Calculations on Li2PdGe (F-43m) with r²SCAN yield a ρph(300 K) along the best-conducting direction (r2SCAN) of 10.51 μΩ cm, a r2SCAN electrical resistivity anisotropy ratio (max/min) of 1, a phonon-limited resistivity at 77 K from the Ziman formula (r2SCAN) of 1.80 μΩ cm, a temperature coefficient of resistivity (TCR) due to electron-phonon scattering at room temperature, calculated with r2SCAN of 0.37 % per K, a Drude scattering time τ at room temperature of 8.4 fs and an unscreened plasma frequency ωp from the r²SCAN functional of 7.46 eV.

Calculations on ε-InNi with r²SCAN yield a ρph(300 K) along the best-conducting direction (r2SCAN) of 3.49 μΩ cm, a r2SCAN electrical resistivity anisotropy ratio (max/min) of 7.26, a phonon-limited resistivity at 77 K from the Ziman formula (r2SCAN) of 1.34 μΩ cm, a temperature coefficient of resistivity (TCR) due to electron-phonon scattering at room temperature, calculated with r2SCAN of 0.36 % per K, a Drude scattering time τ at room temperature of 22.3 fs and an unscreened plasma frequency ωp from the r²SCAN functional of 5.17 eV.

Calculations on Lu2IrPd (Fm-3m) with r²SCAN yield a ρph(300 K) along the best-conducting direction (r2SCAN) of 5.75 μΩ cm, a r2SCAN electrical resistivity anisotropy ratio (max/min) of 1, a phonon-limited resistivity at 77 K from the Ziman formula (r2SCAN) of 1.18 μΩ cm, a temperature coefficient of resistivity (TCR) due to electron-phonon scattering at room temperature, calculated with r2SCAN of 0.34 % per K, a Drude scattering time τ at room temperature of 24.3 fs and an unscreened plasma frequency ωp from the r²SCAN functional of 5.92 eV.

Calculations on rhombohedral Cu₂PdLi₂ (R3̄m, #166) with r²SCAN yield a ρph(300 K) along the best-conducting direction (r2SCAN) of 3.52 μΩ cm, a r2SCAN electrical resistivity anisotropy ratio (max/min) of 6.99, a phonon-limited resistivity at 77 K from the Ziman formula (r2SCAN) of 0.79 μΩ cm, a temperature coefficient of resistivity (TCR) due to electron-phonon scattering at room temperature, calculated with r2SCAN of 0.369 % per K, a Drude momentum relaxation time at room temperature calculated with r²SCAN of 20.9 fs and an unscreened plasma frequency ωp from the r²SCAN functional of 6.89 eV.

With r²SCAN, we obtain for trigonal Be₂ThCaSi₂ (P3̄m1, #164) a ρph(300 K) along the best-conducting direction (r2SCAN) of 21.91 μΩ cm, a r2SCAN electrical resistivity anisotropy ratio (max/min) of 1.28, a phonon-limited resistivity at 77 K from the Ziman formula (r2SCAN) of 2.09 μΩ cm, a temperature coefficient of resistivity (TCR) due to electron-phonon scattering at room temperature, calculated with r2SCAN of 0.425 % per K, a Drude scattering time τ at room temperature of 24.6 fs and an unscreened plasma frequency ωp from the r²SCAN functional of 2.90 eV.

With r²SCAN, we obtain for CsSrAu2Sb2 (P-3m1) a ρph(300 K) along the best-conducting direction (r2SCAN) of 15.61 μΩ cm, a r2SCAN electrical resistivity anisotropy ratio (max/min) of 763.87, a phonon-limited resistivity at 77 K from the Ziman formula (r2SCAN) of 4.83 μΩ cm, a temperature coefficient of resistivity (TCR) due to electron-phonon scattering at room temperature, calculated with r2SCAN of 0.35 % per K, a Drude momentum relaxation time at room temperature calculated with r²SCAN of 17.9 fs and an unscreened plasma frequency ωp from the r²SCAN functional of 3.42 eV.

Calculations on Heusler Ni₂LiGe (Fm3̄m, #225) with r²SCAN yield a ρph(300 K) along the best-conducting direction (r2SCAN) of 9.66 μΩ cm.

Calculations on BaIr2Ge2 (I4/mmm) with r²SCAN yield a ρph(300 K) along the best-conducting direction (r2SCAN) of 14.58 μΩ cm, a r2SCAN electrical resistivity anisotropy ratio (max/min) of 2.41, a phonon-limited resistivity at 77 K from the Ziman formula (r2SCAN) of 4.61 μΩ cm, a temperature coefficient of resistivity (TCR) due to electron-phonon scattering at room temperature, calculated with r2SCAN of 0.351 % per K, a Drude momentum relaxation time at room temperature calculated with r²SCAN of 21.7 fs and an unscreened plasma frequency ωp from the r²SCAN functional of 3.07 eV.